{"formula": "Sc₂MoO₆", "sg": "P321", "xc": "r2SCAN meta-GGA", "density [g/cm³]": 4.47, "energy above competing phases [meV/atom]": 34, "cohesive energy [eV/atom]": 6.49}
{"formula": "melt-quenched amorphous Si₀.₆₄Zn₀.₁₄Ca₀.₁₁P₀.₁₁O₁.₈₀₅", "xc": "r²SCAN+rVV10", "remark": "a learned potential made the glass", "density [g/cm³]": 2.706, "Young's modulus [GPa]": 61.544, "mean coordination of the cations": 4.208, "mean bond length [Å]": 1.775, "formation energy [eV/atom]": -2.800}
{"formula": "Fe₂Co₃Sb", "sg": "P3̄m1", "xc": "r2SCAN meta-GGA", "density [g/cm³]": 8.84, "energy above competing phases [meV/atom]": 139, "cohesive energy [eV/atom]": 4.38, "states at Fermi level [per eV per atom]": 0.53}
{"formula": "Zr₃Ag", "sg": "Pm3̄n", "xc": "r2SCAN meta-GGA", "density [g/cm³]": 7.417, "mean distance to the nearest neighbour [Å]": 2.856, "lattice constant a [Å]": 5.549, "mean distance from the Ag site to its 12 nearest neighbours [Å]": 3.102}
{"formula": "Ca2YbCd2As2Se2", "sg": "R-3m", "xc": "r2SCAN meta-GGA", "density [g/cm³]": 5.81, "energy above competing phases [meV/atom]": 23, "cohesive energy [eV/atom]": 3.54}
{"formula": "LaPt₄In", "sg": "F4̄3m", "xc": "r2SCAN meta-GGA", "density [g/cm³]": 14.96, "energy above competing phases [meV/atom]": -3, "states at Fermi level [per eV per atom]": 0.47}
{"formula": "Ti₆Ta₂Co₁₇Al₆Si", "sg": "Fm3̄m", "xc": "r2SCAN meta-GGA", "density [g/cm³]": 7.77, "energy above competing phases [meV/atom]": 17, "cohesive energy [eV/atom]": 5.23, "states at Fermi level [per eV per atom]": 0.31}
{"formula": "Ra₈Y₄CuW₃O₂₄", "sg": "I4/mmm", "xc": "r²SCAN+U+rVV10", "density [g/cm³]": 8.59, "energy above competing phases [meV/atom]": 6}
{"formula": "Ga4Al2Te3S3", "sg": "Cm", "xc": "r²SCAN+rVV10", "density [g/cm³]": 4.16, "energy above competing phases [meV/atom]": 110, "cohesive energy [eV/atom]": 3.64}
{"formula": "a-Mg₅₅W₄₅", "xc": "r2SCAN meta-GGA", "remark": "a learned potential made the glass", "density [g/cm³]": 8.208, "mean coordination": 12.34, "mean bond length [Å]": 3.003, "formation energy [eV/atom]": 0.392}
{"formula": "Ni₃Pt₇B", "sg": "Cmcm", "xc": "r2SCAN meta-GGA", "density [g/cm³]": 17.19, "energy above competing phases [meV/atom]": 70, "cohesive energy [eV/atom]": 5.55, "states at Fermi level [per eV per atom]": 0.72}
{"formula": "LaGdO₂", "sg": "R3̄m", "xc": "r2SCAN meta-GGA", "density [g/cm³]": 8.55, "energy above competing phases [meV/atom]": 32, "cohesive energy [eV/atom]": 6.47, "states at Fermi level [per eV per atom]": 0.29}
{"formula": "D03 TaW₃", "xc": "r2SCAN meta-GGA", "density [g/cm³]": 18.65, "energy above competing phases [meV/atom]": 6, "cohesive energy [eV/atom]": 8.06, "states at Fermi level [per eV per atom]": 0.40}
{"formula": "BiZnAsO₆", "sg": "P3̄1c", "xc": "r2SCAN meta-GGA", "density [g/cm³]": 7.50, "energy above competing phases [meV/atom]": 151, "cohesive energy [eV/atom]": 3.80}
{"formula": "Rb₂NaLiZn₂O₄", "sg": "Cm", "xc": "r2SCAN meta-GGA", "density [g/cm³]": 4.354, "mean distance to the nearest neighbour [Å]": 2.157, "lattice constant a [Å]": 12.06, "lattice constant b [Å]": 3.438, "lattice constant c [Å]": 8.642, "β of the conventional cell [°]": 122.6}
{"formula": "Ca₂PN₃", "sg": "Cmce", "xc": "r2SCAN meta-GGA", "density [g/cm³]": 3.38, "energy above competing phases [meV/atom]": -228, "cohesive energy [eV/atom]": 4.98}
{"formula": "Al₂S₃", "sg": "R3̄c", "xc": "r²SCAN+rVV10", "density [g/cm³]": 2.92, "energy above competing phases [meV/atom]": 27, "cohesive energy [eV/atom]": 4.57, "experimental value": "density = 2.36 g/cm³ (γ); Al2S3 (P61): cohesive energy = 4.59 eV per atom (heats of formation)"}
{"formula": "amorphous Ti91Bi9 oxide", "xc": "r²SCAN+rVV10", "remark": "a learned potential made the glass", "density [g/cm³]": 4.48}
{"formula": "melt-quenched amorphous Hf₀.₅₇La₀.₄₃O₁.₇₈₅", "xc": "r²SCAN+rVV10", "remark": "a learned potential made the glass", "density [g/cm³]": 7.984, "Young's modulus [GPa]": 106.287, "mean coordination of the cations": 6.635, "mean bond length [Å]": 2.293, "formation energy [eV/atom]": -3.762}
{"formula": "Ni2CuAl", "sg": "P4/mmm", "xc": "r2SCAN meta-GGA", "density [g/cm³]": 7.70, "energy above competing phases [meV/atom]": -1, "cohesive energy [eV/atom]": 4.59, "states at Fermi level [per eV per atom]": 0.23}
{"formula": "BeGaAsTe", "sg": "Pmn2₁", "xc": "r²SCAN+rVV10", "density [g/cm³]": 5.21, "energy above competing phases [meV/atom]": 11, "cohesive energy [eV/atom]": 3.56}
{"formula": "Mn₂Fe₃Al₄", "sg": "I4/mmm", "xc": "r2SCAN meta-GGA", "density [g/cm³]": 5.48, "energy above competing phases [meV/atom]": 55, "cohesive energy [eV/atom]": 4.09, "states at Fermi level [per eV per atom]": 0.55}
{"formula": "Cs₂LiFe(CN)₆", "sg": "Fm3̄m", "xc": "r2SCAN meta-GGA", "density [g/cm³]": 2.76}
{"formula": "PtAlCrSe₄", "sg": "P3̄m1", "xc": "r²SCAN+rVV10", "density [g/cm³]": 6.46, "energy above competing phases [meV/atom]": 72, "cohesive energy [eV/atom]": 4.21, "states at Fermi level [per eV per atom]": 0.17}
{"formula": "Sc₅In₂Bi₂", "sg": "Cmce", "xc": "r²SCAN+rVV10", "density [g/cm³]": 6.55, "energy above competing phases [meV/atom]": -6, "cohesive energy [eV/atom]": 4.18, "states at Fermi level [per eV per atom]": 0.55}
{"formula": "Sc3Rh4Al", "sg": "R-3m", "xc": "r2SCAN meta-GGA", "density [g/cm³]": 7.60, "energy above competing phases [meV/atom]": 21, "cohesive energy [eV/atom]": 5.78, "states at Fermi level [per eV per atom]": 0.18}
{"formula": "melt-quenched amorphous Zn₀.₇₅Sn₀.₁₆Zr₀.₀₉O₁.₂₅", "xc": "r²SCAN+rVV10", "remark": "a learned potential made the glass", "density [g/cm³]": 5.914, "Young's modulus [GPa]": 107.194, "mean coordination of the cations": 4.723, "mean bond length [Å]": 2.024, "formation energy [eV/atom]": -1.850}
{"formula": "olivine Mg₂SiO₄", "xc": "r2SCAN meta-GGA", "density [g/cm³]": 3.23, "energy above competing phases [meV/atom]": -28, "cohesive energy [eV/atom]": 5.86, "experimental value": "density = 3.22 g/cm³ (forsterite, theoretical density)"}
{"formula": "Sr₂GaSi₃", "sg": "Fmmm", "xc": "r2SCAN meta-GGA", "density [g/cm³]": 3.94}
{"formula": "amorphous Si64Ca23Zr13 oxynitride with 44% N", "xc": "r²SCAN+rVV10", "remark": "a learned potential made the glass", "density [g/cm³]": 3.273, "Young's modulus [GPa]": 123.047, "mean coordination of the cations": 4.738, "mean bond length [Å]": 1.993, "formation energy [eV/atom]": -2.295}
{"formula": "MnPd₃O₈", "sg": "R3̄m", "xc": "r2SCAN meta-GGA", "density [g/cm³]": 5.57, "energy above competing phases [meV/atom]": 43, "cohesive energy [eV/atom]": 3.97}
{"formula": "HfZnAl2", "sg": "P4/mmm", "xc": "DFT (PBEsol)", "density [g/cm³]": 7.65, "energy above competing phases [meV/atom]": -11, "states at Fermi level [per eV per atom]": 0.26}